Computed values

[r2SCAN meta-GGA] CdIn2GeN4 (space group I-42m): averaged Cd self-IFC = 130 N/m, averaged In self-IFC = 238 N/m, averaged Ge self-IFC = 408 N/m, averaged N self-IFC = 254 N/m
[revPBE+D3] B1 caesium fluoride: isotropic modulus of rigidity = 9.20 GPa, E (polycrystalline average) = 23.7 GPa, polycrystalline Poisson's ratio ν = 0.291, elastic stiffness constant C11 = 35.7 GPa, elastic stiffness constant C12 = 10.5 GPa, elastic stiffness constant C13 = 10.5 GPa; vs observed: shear modulus 9.61 GPa (NaCl structure, polycrystal, 298 K, Voigt-Reuss-Hill average of single-crystal constants, from single-crystal elastic constants), Young's modulus 25.41 GPa (NaCl structure, polycrystal, 298 K, Voigt-Reuss-Hill average of single-crystal constants, from single-crystal elastic constants), Poisson's ratio 0.323 (NaCl structure, polycrystal, 298 K, Voigt-Reuss-Hill average of single-crystal constants, from single-crystal elastic constants), C11 44.06 GPa (NaCl structure, single crystal, 298 K, adiabatic, ultrasonic), C12 12.45 GPa (300 K)
[r2SCAN+rVV10 with HSE06 band edges] Nb2OF8 (space group P2/c, no. 13), F-site vacancy, 4g (0.46, 0.1, 0.08): number of singly occupied orbitals in the +1 charge state = 0.00, number of singly occupied orbitals in the 0 charge state = 1
[r2SCAN+rVV10] amorphous Si35Zr15Te50 oxide (remark: a learned potential made the glass; this method failed its lab check; its conductivities tend to be low): thermal conductivity (Allen-Feldman, 100 K) = 0.319 W m⁻¹ K⁻¹, thermal conductivity (Allen-Feldman, 150 K) = 0.415 W m⁻¹ K⁻¹, thermal conductivity (Allen-Feldman, 200 K) = 0.479 W m⁻¹ K⁻¹, thermal conductivity (Allen-Feldman, 250 K) = 0.525 W m⁻¹ K⁻¹, thermal conductivity (Allen-Feldman, 400 K) = 0.602 W m⁻¹ K⁻¹, thermal conductivity (Allen-Feldman, 500 K) = 0.629 W m⁻¹ K⁻¹
[r2SCAN+rVV10 with HSE06 band edges] Bi6TeO12 (space group R-3, no. 148), C incorporated on the O sublattice, 18f site at (0.04, 0.17, 0.88) (remark: further charges may be stable): ZPL (e⁻ capture at q = -1) = 1.93 eV, Franck–Condon shift for electron capture at charge -1 = 1.82 eV
[r2SCAN+rVV10] ammonium aluminium carbonate hydroxide (space group Pnma, no. 62): average phonon frequency of the N atoms = 636 1/cm, average phonon frequency of the H atoms = 1727 1/cm, average phonon frequency of the Al atoms = 427 1/cm, average phonon frequency of the C atoms = 1017 1/cm, average phonon frequency of the O atoms = 513 1/cm
[r2SCAN+SOC] hcp cobalt metal: magnetocrystalline anisotropy K = 0.58 MJ/m³, magnetocrystalline anisotropy energy = 0.038 meV per magnetic atom, magnetic hardness parameter √(K/(μ₀M_s²)) = 0.45, theoretical limit of the magnetic energy product (BH)_max = 693 kJ/m³, net spin magnetization = 1.90 T; vs observed: magnetic anisotropy constant 0.41 MJ/m³ (298 K), saturation magnetisation 1.817 T (low-temperature limit)
[r2SCAN+U] CoInGaO4 (space group Imma, no. 74): formation energy per atom = -1.80 eV per atom